Calculated properties

tetragonal Ta₃Nb₂Fe₂ [I4/mmm] | r2SCAN | optical reflectivity R at 450 nm 56 % | optical reflectivity R at 550 nm 63 % | optical reflectivity R at 633 nm 62 % | optical reflectivity R at 650 nm 63 %
tetragonal RuNiZn₂ [P4/mmm], fixed FeNiZn₂ cell | r2SCAN | nearest-neighbor distance averaged over all atoms 2.507 Å | average nearest-neighbor distance at the 12-coordinate Ru site 2.642 Å